Formula; Space group; Functional; Result
In2Al5As5Sb2; R3m; TASK; calculated minimum direct band gap 1.546 eV
Sr2MgZrS5; Cmc21; r2SCAN; average LO phonon energy 32 meV
Cs2HfClBr5; I4mm; PBEsol; bulk modulus B 11 GPa
calcium iron niobium oxide (Ca2FeNbO6); R3; r2SCAN+U; heat of formation -2.92 eV/atom